| Formula | Symmetry | Method | Calculated minimum direct energy gap [eV] | Calculated electronic band gap Eg with SOC included [eV] |
|---|---|---|---|---|
| K3Bi2ScSe6 | C2/m | r2SCAN+rVV10 | 2.11 | 1.47 |
| PaCoAgO4 | Imma | r2SCAN+U | 2.43 | 2.29 |